Crystal  Symmetry  Functional  Remark  Result
LiCuAlGaSe4  I-4  SCAN+rVV10  -  unit cell volume (Z = 2) 350.2 Å³; volume per atom 21.89 Å³
Rb4NaAgLi2Te4  I-42m  PET-MAD-S 1.6 (machine-learned potential)  -  volume of the unit cell 806.9 Å³; number of formula units Z 2
Mg2GeSiN4  Pc  GGA-PBEsol  -  conventional cell volume 179.4 Å³; number of formula units Z 2
Pt2IrO6  P21/c  r²SCAN  -  unit-cell volume (Z = 2) 193.0 Å³; volume per atom 10.72 Å³
ScTi4Ir5  P4/mmm  r²SCAN  -  conventional cell volume 152.4 Å³; number of formula units Z 1; volume per atom 15.24 Å³
KBi2NbO6  R3  GGA-PBEsol  -  volume of the unit cell (hexagonal axes) 469.4 Å³; number of formula units Z 3; volume per atom 15.65 Å³
Zr3BN  R-3  SevenNet-l3i5 (machine-learned potential)  -  unit cell volume (hexagonal axes, 30 atoms) 482.5 Å³; volume per atom 16.08 Å³
MgCd2Sn2Se5  R3m  MACE-MPA-0 (machine-learned potential)  -  unit cell volume (hexagonal axes) 742.1 Å³; number of atoms in the cell 30; volume per atom 24.74 Å³
aluminum antimonate (AlSbO4)  P2/c  r²SCAN  -  volume of the conventional unit cell (12 atoms) 119.9 Å³; volume per atom 9.990 Å³
Li4SeS  P4/mmm  GGA-PBE  -  unit cell volume 100.9 Å³; number of formula units Z 1
BaSiO3  I41/a  HSE  -  unit cell volume (Z = 32) 2226 Å³
Sn4Pb2S3Te3  P3m1  r²SCAN  -  volume of the conventional unit cell 347.4 Å³; number of formula units Z 1
FeNi4Zn3  P4/mmm  GGA-PBEsol  -  unit-cell volume 90.54 Å³; number of formula units Z 1; volume per atom 11.32 Å³
beryllium telluride (BeTe)  F-43m  CHGNet 0.3.0 (machine-learned potential)  -  cell volume (8 atoms) 180.1 Å³
Y2Rh5CuB2  P4/mbm  r²SCAN  -  unit cell volume (Z = 2) 279.8 Å³; volume per atom 13.99 Å³
CaYTi2O6  Imm2  r²SCAN  -  unit-cell volume (Z = 2) 227.4 Å³
ordered BaMg1.5Zn0.5  R-3m  GGA-PBEsol  -  cell volume V (hexagonal axes) 543.1 Å³; number of atoms in the cell 18
Ba2GeN2  P42/mbc  r²SCAN  -  cell volume (40 atoms) 886.4 Å³
NbAlCo2  Amm2  PET-OMat-S (machine-learned potential)  -  unit cell volume (16 atoms) 212.6 Å³
HfMn6Ga6  P6/mmm  GGA-PBEsol  -  cell volume 174.5 Å³; number of formula units Z 1
NiFeAl2S5  P63mc  r²SCAN+rVV10  -  conventional cell volume 329.9 Å³; number of atoms in the cell 18
Sn5GeSi3C  Cm  PET-OMat-S (machine-learned potential)  -  volume of the unit cell 511.6 Å³; number of atoms in the cell 20; volume per atom 25.58 Å³
Ti2V2CN  C2/m  GFN1-xTB (tight binding)  -  volume of the unit cell 265.9 Å³; number of atoms in the cell 24
PdPTe  Cm  MACE-MPA-0 (machine-learned potential)  doubtful: it relaxed to a cell whose proportions differ from the given one's by over 8%  volume of the conventional unit cell 119.9 Å³; number of formula units Z 2
ZrSiO4  Cmmm  GGA-PBE  -  volume of the unit cell 126.6 Å³; number of formula units Z 2; volume per atom 10.55 Å³
half-Heusler ScPdSb  -  GGA-PBEsol  -  unit cell volume 249.1 Å³; number of atoms in the cell 12
LaPtAs  I41md  r²SCAN  -  conventional cell volume (12 atoms) 272.9 Å³
V2OS3  C2/m  r²SCAN+rVV10  -  unit cell volume (Z = 4) 403.0 Å³
cesium hexachloropalladate(IV) (Cs2PdCl6)  Fm-3m  r²SCAN  -  unit cell volume 1094 Å³; number of formula units Z 4
BaPtGaSn2  Fmm2  HSE  -  cell volume V 503.0 Å³; number of formula units Z 4
AsSeCl  P21/m  SevenNet-0+D3(BJ) (machine-learned potential)  -  unit cell volume 144.1 Å³; number of formula units Z 2
ScAl4Sb4P  I-4  r²SCAN  -  cell volume (20 atoms) 570.9 Å³